DFT results

compound & symmetry & functional & unit cell volume [Å³] & number of atoms in the cell \\
\hline
Re$_{2}$Sc$_{3}$Si$_{3}$ & #63 & r2SCAN & 547.5 & 32 \\